Calculated properties

TaFeNiPt (Pmmm, #47); r²SCAN; E_above_hull: 96 meV per atom; cohesion energy: 6.09 eV atom⁻¹; DOS at the Fermi level: 0.71 per eV per atom; bare electronic specific heat coefficient γ: 6.68 mJ/(mol K²); crystallographic density D$_x$: 15.02 g/cc; formation enthalpy with spin-orbit coupling: -0.352 eV atom⁻¹
TiV$_4$Ir$_5$ (Pmma, #51); r²SCAN; E_above_hull: 50 meV per atom; cohesion energy: 6.53 eV atom⁻¹; DOS at the Fermi level: 0.52 per eV per atom; bare electronic specific heat coefficient γ: 12.3 mJ/(mol K²); crystallographic density D$_x$: 14.46 g/cc; formation enthalpy with spin-orbit coupling: -0.629 eV atom⁻¹
Y3Ni8Pd (R3m); r²SCAN; E_above_hull: 55 meV per atom; cohesion energy: 4.84 eV atom⁻¹; DOS at the Fermi level: 0.83 per eV per atom; bare electronic specific heat coefficient γ: 23.4 mJ/(mol K²); crystallographic density D$_x$: 8.13 g/cc
MnPa$_6$Br$_{15}$ (Im$\bar{3}$m, #229); r2SCAN+U+rVV10; E_above_hull: 143 meV per atom; DOS at the Fermi level: 0.34 per eV per atom; bare electronic specific heat coefficient γ: 17.6 mJ/(mol K²); crystallographic density D$_x$: 6.17 g/cc; formation enthalpy with spin-orbit coupling: -1.343 eV atom⁻¹
YCuGe (P6$_3$/mmc, #194); r²SCAN; E_above_hull: 0.0 meV per atom; cohesion energy: 4.73 eV atom⁻¹; DOS at the Fermi level: 0.31 per eV per atom; bare electronic specific heat coefficient γ: 2.19 mJ/(mol K²); crystallographic density D$_x$: 6.51 g/cc
LaCoIr$_2$Ga$_4$ (R$\bar{3}$m, #166); r²SCAN; E_above_hull: 89 meV per atom; cohesion energy: 4.84 eV atom⁻¹; DOS at the Fermi level: 0.46 per eV per atom; bare electronic specific heat coefficient γ: 8.72 mJ/(mol K²); crystallographic density D$_x$: 10.52 g/cc; formation enthalpy with spin-orbit coupling: -0.550 eV atom⁻¹
Ta$_2$NbGe$_6$ (C222, #21); r²SCAN; E_above_hull: 17 meV per atom; cohesion energy: 5.31 eV atom⁻¹; DOS at the Fermi level: 0.42 per eV per atom; bare electronic specific heat coefficient γ: 8.91 mJ/(mol K²); crystallographic density D$_x$: 10.23 g/cc; formation enthalpy with spin-orbit coupling: -0.240 eV atom⁻¹
TiNb$_3$ (Fm$\bar{3}$m, #225); r²SCAN; E_above_hull: 43 meV per atom; cohesion energy: 5.95 eV atom⁻¹; DOS at the Fermi level: 1.44 per eV per atom; bare electronic specific heat coefficient γ: 13.56 mJ/(mol K²); crystallographic density D$_x$: 7.60 g/cc [experimental value: Ti0.25Nb0.75 (alloy, Im-3m): Sommerfeld coefficient 10.4 mJ/(mol K²) (low-temperature specific heat)]
Hf$_4$Zr$_2$Ga$_3$N$_3$ (C2/c, #15); r²SCAN; E_above_hull: 64 meV per atom; cohesion energy: 6.21 eV atom⁻¹; DOS at the Fermi level: 0.33 per eV per atom; bare electronic specific heat coefficient γ: 9.2 mJ/(mol K²); crystallographic density D$_x$: 10.18 g/cc; formation enthalpy with spin-orbit coupling: -1.237 eV atom⁻¹
Ba$_3$Mg$_4$Ag$_2$ (C2/m, #12); r²SCAN; E_above_hull: 84 meV per atom; cohesion energy: 2.17 eV atom⁻¹; DOS at the Fermi level: 0.91 per eV per atom; bare electronic specific heat coefficient γ: 19.26 mJ/(mol K²); crystallographic density D$_x$: 3.96 g/cc
Ta$_6$W (R$\bar{3}$, #148); r²SCAN; E_above_hull: 20 meV per atom; cohesion energy: 7.98 eV atom⁻¹; DOS at the Fermi level: 1.04 per eV per atom; bare electronic specific heat coefficient γ: 17.08 mJ/(mol K²); crystallographic density D$_x$: 17.03 g/cc; formation enthalpy with spin-orbit coupling: -0.020 eV atom⁻¹
Rh$_2$ZrSn (Pmmn, #59); r²SCAN; E_above_hull: 34 meV per atom; cohesion energy: 5.77 eV atom⁻¹; DOS at the Fermi level: 0.50 per eV per atom; bare electronic specific heat coefficient γ: 4.72 mJ/(mol K²); crystallographic density D$_x$: 10.14 g/cc; formation enthalpy with spin-orbit coupling: -0.804 eV atom⁻¹